Computed values

HgAsO3I [P-1] / r²SCAN+rVV10 / volume of the unit cell: 240.4 Å³ / number of atoms in the cell: 12
tetragonal Mn$_{6}$N$_{2}$PtRu [No. 123] / PET-OMat-S (machine-learned potential) / unit cell volume (10 atoms): 116.0 Å³ / volume per atom: 11.60 Å³
cubic ordered Be$_{3}$Cd$_{0.5}$Hg$_{0.5}$Te$_{4}$ [No. 216] / SCAN / unit cell volume: 1616 Å³ / number of atoms in the cell: 64
cubic AgCuPdSn [No. 216] / GGA-PBEsol / conventional cell volume (16 atoms): 254.4 Å³ / volume per atom: 15.90 Å³
Rb2LiYBr6 elpasolite [Fm-3m] / SevenNet-l3i5 (machine-learned potential) / volume of the unit cell (40 atoms): 1370 Å³ / volume per atom: 34.25 Å³
Y2Sc2Zr2BeB11 [P-6m2] / r²SCAN / unit cell volume (Z = 1): 198.9 Å³
orthorhombic BiTe$_{3}$Y$_{4}$ [No. 69] / GGA-PBEsol / cell volume V: 917.6 Å³ / number of formula units Z: 4 / volume per atom: 28.68 Å³
tetragonal CuInSb [No. 107] / r²SCAN+D3(BJ) / cell volume: 125.5 Å³ / number of formula units Z: 2
monoclinic ordered In$_{0.5}$Ga$_{1.5}$SbBi [No. 5] / r²SCAN / unit cell volume (16 atoms): 510.7 Å³ / volume per atom: 31.92 Å³
tetragonal Si$_{2}$Sr [No. 131] / r²SCAN / cell volume (Z = 4): 275.5 Å³ / volume per atom: 22.96 Å³
inverse spinel NiFe2O4 [Imma] / GGA-PBE / volume of the conventional unit cell: 289.5 Å³ / number of formula units Z: 4
monoclinic Al$_{2}$CaO$_{4}$ [No. 11] / r²SCAN / cell volume V (Z = 2): 144.5 Å³